Calculated properties

crystal	space group	case	functional	result	experimental value
BiUSb	P4/nmm, no. 129	-	r2SCAN+rVV10	E above hull 22 meV/atom; cohesion energy 4.20 eV atom⁻¹; Fermi-level density of states 0.51 per eV per atom; bare electronic specific heat coefficient γ 3.57 mJ/(mol K²); D_calc 10.78 g/cc; formation enthalpy with spin-orbit coupling -0.414 eV atom⁻¹	-
GaPd4Y2Si3	P-4m2, no. 115	-	r2SCAN	E above hull 21 meV/atom; cohesion energy 5.07 eV atom⁻¹; Fermi-level density of states 0.47 per eV per atom; bare electronic specific heat coefficient γ 11.0 mJ/(mol K²); D_calc 7.25 g/cc	-
PtCaBaSi3	Fmmm, no. 69	-	r2SCAN	E above hull 44 meV/atom; cohesion energy 4.73 eV atom⁻¹; Fermi-level density of states 0.38 per eV per atom; bare electronic specific heat coefficient γ 5.46 mJ/(mol K²); D_calc 5.38 g/cc; formation enthalpy with spin-orbit coupling -0.758 eV atom⁻¹	-
UYAsO	P4/nmm, no. 129	-	r2SCAN	E above hull 439 meV/atom; cohesion energy 5.70 eV atom⁻¹; Fermi-level density of states 0.59 per eV per atom; bare electronic specific heat coefficient γ 5.52 mJ/(mol K²); D_calc 8.55 g/cc; formation enthalpy with spin-orbit coupling -1.870 eV atom⁻¹	-
CrB-type niobium monoboride (NbB)	Cmcm, no. 63	+2.25% biaxial strain in the (001) plane	PBEsol+DMFT	γel 1.456 mJ/(mol K²)	unstrained NbB (Cmcm): Sommerfeld coefficient = 1.55 mJ/(mol K²)
fluorite-type cobalt disilicide (CoSi2)	Fm-3m, no. 225	-	PBEsol+DMFT	γel 2.556 mJ/(mol K²)	Sommerfeld coefficient = 3.69 mJ/(mol K²) (low-temperature specific heat)
Rh3Re	P6_3/mmc, no. 194	-	PBEsol+DMFT	γel 11.756 mJ/(mol K²)	-
RhHfY	Imma, no. 74	-	r2SCAN	E above hull 84 meV/atom; cohesion energy 5.90 eV atom⁻¹; Fermi-level density of states 0.79 per eV per atom; bare electronic specific heat coefficient γ 5.58 mJ/(mol K²); D_calc 9.67 g/cc; formation enthalpy with spin-orbit coupling -0.593 eV atom⁻¹	-